Calculations on K6RaBr8 in Fm-3m with r²SCAN+rVV10 yield a volume of the unit cell of 2292 Å³ and a number of atoms in the cell of 60.
With r2SCAN, we obtain for rubidium hydride in P63/mmc a volume of the unit cell (Z = 2) of 106.3 Å³ and a volume per atom of 26.58 Å³.
Calculations on BeGaSiP3 in P1 with r²SCAN+rVV10 yield a unit cell volume of 1274 Å³ and a number of atoms in the cell of 72.
With PBEsol, we obtain for Y4AgHg2In in R-3m a volume of the conventional unit cell (hexagonal axes, 24 atoms) of 588.4 Å³.
With r2SCAN, we obtain for MgTaPd6 in P4/mmm a cell volume (8 atoms) of 121.2 Å³ and a volume per atom of 15.15 Å³.
Calculations on Mg63Zn8SiN48 in P3 with r2SCAN yield a unit cell volume (Z = 1) of 1484 Å³.
With r2SCAN, we obtain for Ca3CdO4 in Pm-3m a unit-cell volume (Z = 1) of 108.5 Å³.
Calculations on CoAgAl in I4mm with PBE yield a unit cell volume of 84.02 Å³ and a number of atoms in the cell of 6.
With r²SCAN+D3(BJ), we obtain for C10H5ClF2P2OS in P-1 a cell volume V of 577.4 Å³, a number of formula units Z of 2 and a volume per atom of 13.12 Å³.
With PET-MAD-S 1.6 (machine-learned potential), we obtain for SrAg2GeS3Se in P1 a unit-cell volume (Z = 1) of 186.9 Å³ and a volume per atom of 23.36 Å³.
Calculations on Hf4RhIn in P4/mmm with LDA yield a conventional cell volume of 115.7 Å³ and a number of formula units Z of 1.
With r²SCAN+rVV10, we obtain for Fr5PdO2Se in P4/mmm a cell volume V (Z = 1) of 344.5 Å³ and a volume per atom of 38.28 Å³.
With r2SCAN, we obtain for Si3B4 in Cmcm a cell volume V of 333.8 Å³ and a number of formula units Z of 4.
Calculations on Co2RhNi3Zn6 in Immm with HSE06 yield a conventional cell volume (Z = 2) of 287.5 Å³ and a volume per atom of 11.98 Å³.
With PBEsol, we obtain for Ga3PAs2 in P3m1 a unit cell volume of 130.6 Å³, a number of atoms in the cell of 6 and a volume per atom of 21.77 Å³.
Calculations on Cs4CdNi3F12 in R-3m with PBEsol yield a cell volume (hexagonal axes, 60 atoms) of 981.0 Å³.
Calculations on cubic perovskite barium zirconate with PBEsol yield a unit-cell volume of 73.30 Å³ and a number of formula units Z of 1.
With BEEF-vdW, we obtain for Li2Ba2ZrSe3S2 in C2/m a unit cell volume of 516.1 Å³, a number of formula units Z of 2 and a volume per atom of 25.81 Å³.
Calculations on SrMgZn2In2 in P-3m1 with PET-OMat-S (machine-learned potential) yield a conventional cell volume (Z = 1) of 146.4 Å³ and a volume per atom of 24.40 Å³.
Calculations on RhPtZnAl in F-43m with r2SCAN yield a conventional cell volume of 218.4 Å³ and a number of atoms in the cell of 16.
Calculations on Li2NiMn3O8 in R-3m with MACE-MPA-0 (machine-learned potential) (remark: not the ground state) yield a unit cell volume (hexagonal axes) of 434.3 Å³ and a number of formula units Z of 3.
With PBEsol, we obtain for Nb6O13 in C2/m a volume of the unit cell of 510.3 Å³ and a number of formula units Z of 2.
Calculations on tungsten carbide in P4/nmm with r2SCAN yield a unit cell volume (4 atoms) of 41.89 Å³ and a volume per atom of 10.47 Å³.
Calculations on IrAg2CuAl2 in P-4m2 with PBEsol yield a unit cell volume of 104.9 Å³ and a number of atoms in the cell of 6.
Calculations on BeZn2Te3 in P3m1 with r2SCAN yield a unit cell volume of 159.6 Å³ and a number of formula units Z of 1.
With PET-OMat-S (machine-learned potential), we obtain for LiGaSTe in Aem2 a unit cell volume of 815.4 Å³ and a number of atoms in the cell of 32.
With PBEsol, we obtain for copper gallium sulfide in Cc (remark: doubtful: it relaxed to a cell whose proportions differ from the given one's by over 8%) a unit cell volume of 292.6 Å³ and a number of atoms in the cell of 16.
With r²SCAN+rVV10, we obtain for CaYbBr4 in Cmmm a unit cell volume (Z = 2) of 394.7 Å³.
Calculations on CsRbSr2P2 in P4mm with r2SCAN yield a cell volume of 229.9 Å³ and a number of formula units Z of 1.
With PBE+U, we obtain for MgNi6O8 in P-1 a conventional cell volume of 195.2 Å³ and a number of atoms in the cell of 15.
With r2SCAN, we obtain for lithium magnesium orthosilicate in Pc a volume of the conventional unit cell of 163.8 Å³, a number of atoms in the cell of 16 and a volume per atom of 10.24 Å³.
Calculations on NiSi3P4 in I-42m with r2SCAN yield a conventional cell volume of 276.6 Å³ and a number of atoms in the cell of 16.